{"formula": "La₂P₃Pd₄Zn", "sg": "P4̄m2, no. 115", "xc": "r²SCAN", "(ρλ)_max (worst transport axis) [×10⁻¹⁶ Ω m²]": 32.8}
{"formula": "ordered Hf₀.₂₅Zr₀.₂₅Ti₀.₅N", "sg": "P4mm, no. 99", "xc": "r²SCAN", "E_f [eV per atom]": -1.9}
{"formula": "CrFeZn2", "sg": "P4mm", "xc": "r²SCAN", "minimum Cr–Cr interatomic distance [Å]": 2.57, "minimum Fe–Fe interatomic distance [Å]": 2.57, "minimum Zn–Zn interatomic distance [Å]": 2.57}
{"formula": "Al₂As₂InP", "sg": "Immm, no. 71", "xc": "HSE", "remark": "without LO-TO splitting", "ω_max(Γ) [1/cm]": 282}
{"formula": "AsKMn", "sg": "P4/nmm, no. 129", "xc": "r²SCAN+rVV10", "rigidity modulus [GPa]": 21.5, "tensile modulus [GPa]": 52.8, "Poisson ratio (ν)": 0.23, "density ρ [g/cm^3]": 3.86, "bulk modulus −V(∂P/∂V) [GPa]": 32.2, "A^U": 1.0}
{"formula": "AgAl₄CoRu₃", "sg": "Fmm2, no. 42", "case": "biaxially strained by +2.4% in the (001) plane", "xc": "HSE", "calculated E_gap [eV]": 0.0}
{"formula": "K₃O₁₄V₅", "sg": "P31m, no. 157", "case": "mobile electrons", "xc": "r²SCAN+SOC", "thermopower S with 1e+18 carriers/cm³ at 900 K [uV/K]": -781, "thermopower S with 1e+19 carriers/cm³ at 900 K [uV/K]": -582, "thermopower S with 1e+20 carriers/cm³ at 900 K [uV/K]": -384, "thermopower S with 1e+21 carriers/cm³ at 900 K [uV/K]": -182}
{"formula": "FSSm", "sg": "P4/nmm, no. 129", "case": "p-type conduction", "xc": "r²SCAN+SOC", "thermopower S with 1e+18 carriers/cm³ at 600 K [uV/K]": 626, "thermopower S with 1e+19 carriers/cm³ at 600 K [uV/K]": 430, "thermopower S with 1e+20 carriers/cm³ at 600 K [uV/K]": 245, "thermopower S with 1e+21 carriers/cm³ at 600 K [uV/K]": 117}
{"formula": "BaIrO₆Sb", "sg": "P312, no. 149", "xc": "r²SCAN", "hole effective mass in the ab plane [m_0]": 1.7}
{"formula": "La2ZrO5", "sg": "Pnma", "xc": "r²SCAN", "density ρ [g/cm^3]": 6.93, "E_hull (compound itself excluded from the hull) [meV atom⁻¹]": 57, "E_coh [eV per atom]": 7.18}
{"formula": "hexagonal Zr (0001) grown on rhombohedral CdCN₂ (011̄2)", "xc": "r²SCAN+rVV10", "shortest film–substrate distance [Å]": 2.23, "interfacial dipole energy [eV]": 0.98}
{"formula": "rhombohedral GaF₃ (011̄2) grown on hexagonal AlN (112̄0)", "xc": "r²SCAN+rVV10", "work of interfacial separation [J m-2]": 2.23, "shortest film–substrate distance [Å]": 1.73, "interfacial dipole energy [eV]": 3.49}